When Li₃Se₄ [P6̄m2] is calculated with r2SCAN+D4, the volume of the conventional unit cell is 144.9 Å³ and the number of formula units Z is 1. When NiW [Pmma] is calculated with PET-OMat-S (machine-learned potential), the volume of the conventional unit cell is 53.37 Å³ and the number of formula units Z is 2. When C₈H₇FO₃ [C2] is calculated with r2SCAN+rVV10, the volume of the conventional unit cell is 718.2 Å³ and the number of atoms in the cell is 76. When ZnHg₄S₅ [I4̄m2] is calculated with Stillinger-Weber (force field), the volume of the conventional unit cell is 479.1 Å³, the number of formula units Z is 2 and the volume per atom is 23.95 Å³. We ran PBEsol on BiBa₂Li₂Sb [Imma] and found that its volume of the conventional unit cell (Z = 4) is 735.5 Å³ and its volume per atom is 30.65 Å³. When half-Heusler NiTiSi is calculated with PBEsol, the volume of the conventional unit cell (Z = 4) is 167.9 Å³. We ran r2SCAN+rVV10 on NaSi₂P₃ [Cmc2₁] and found that its volume of the conventional unit cell is 495.8 Å³, its number of formula units Z is 4 and its volume per atom is 20.66 Å³. When Ta2Cr2C3 [C2/m] is calculated with r2SCAN, the volume of the conventional unit cell (14 atoms) is 154.8 Å³. We ran LDA on Bi₂STe₂ [R3m] and found that its volume of the conventional unit cell (hexagonal axes) is 447.5 Å³, its number of atoms in the cell is 15 and its volume per atom is 29.83 Å³. When CuNaS [P6₃/mmc] is calculated with r2SCAN+rVV10, the volume of the conventional unit cell is 104.0 Å³ and the number of atoms in the cell is 6. When rock-salt ZrB [Fm-3m] is calculated with PET-OMat-S (machine-learned potential), the volume of the conventional unit cell is 118.0 Å³, the number of atoms in the cell is 8 and the volume per atom is 14.75 Å³. We ran r2SCAN on Ni₅Fe₃ [I4/mmm] and found that its volume of the conventional unit cell (16 atoms) is 176.2 Å³. When VTiO₃ [R3c] is calculated with PBEsol (remark: not the ground state; doubtful), the volume of the conventional unit cell (hexagonal axes, 30 atoms) is 294.5 Å³. We ran r2SCAN+rVV10 on Be₃PoTe₂ [Cmc2₁] and found that its volume of the conventional unit cell is 559.4 Å³ and its number of atoms in the cell is 24. When LaZr2Pb [Cmcm] is calculated with vdW-DF3-opt1, the volume of the conventional unit cell (Z = 4) is 439.3 Å³. When CdAg₂Th [Fm3̄m] is calculated with r2SCAN, the volume of the conventional unit cell is 360.6 Å³ and the number of atoms in the cell is 16. When dimolybdenum carbide [Pbcn] is calculated with PBEsol, the volume of the conventional unit cell is 146.2 Å³ and the number of formula units Z is 4. When Sc₅GeS₄ [I4/m] is calculated with r2SCAN, the volume of the conventional unit cell (20 atoms) is 367.4 Å³. We ran r2SCAN on ZnIrFeV [F4̄3m] and found that its volume of the conventional unit cell is 208.5 Å³ and its number of formula units Z is 4. When ZnCu₂GeTeS₃ [Cm] is calculated with r2SCAN, the volume of the conventional unit cell is 327.4 Å³, the number of atoms in the cell is 16 and the volume per atom is 20.46 Å³. We ran SevenNet-0 (machine-learned potential) on PtNiCo₆Fe₆ [Amm2] and found that its volume of the conventional unit cell (Z = 2) is 321.8 Å³ and its volume per atom is 11.49 Å³. We ran r2SCAN on α-NiS [P63/mmc] and found that its volume of the conventional unit cell is 56.16 Å³ and its number of atoms in the cell is 4. We ran r2SCAN+rVV10 on PaHSeCl [R3m] and found that its volume of the conventional unit cell (hexagonal axes, 12 atoms) is 257.5 Å³. We ran CHGNet 0.3.0 (machine-learned potential) on Pt [Fm-3m] and found that its volume of the conventional unit cell (4 atoms) is 62.87 Å³. When Mn2Au3Sb3 [I-4m2] is calculated with r2SCAN+rVV10, the volume of the conventional unit cell is 374.6 Å³ and the number of atoms in the cell is 16. We ran PET-MAD-S 1.6 (machine-learned potential) on Zn₂Cu₂Sr₃As₄ [P3̄m1] and found that its volume of the conventional unit cell is 246.1 Å³ and its number of atoms in the cell is 11. We ran PBEsol on Ni3Au2AgGa2 [Amm2] and found that its volume of the conventional unit cell is 221.6 Å³, its number of formula units Z is 2 and its volume per atom is 13.85 Å³. When malayaite (SnCaSiO₅) is calculated with B3LYP, the volume of the conventional unit cell is 403.5 Å³ and the number of atoms in the cell is 32. When B1 cesium fluoride is calculated with AM05, the volume of the conventional unit cell (8 atoms) is 221.7 Å³. We ran LDA on CdAu4As2 [R-3m] and found that its volume of the conventional unit cell (hexagonal axes) is 372.4 Å³ and its number of formula units Z is 3. When ZnAt₂ [P3̄m1] is calculated with rVV10, the volume of the conventional unit cell is 107.1 Å³ and the number of formula units Z is 1. We ran r2SCAN on BaPt3Ga2 [P6/mmm] and found that its volume of the conventional unit cell is 114.8 Å³ and its number of atoms in the cell is 6.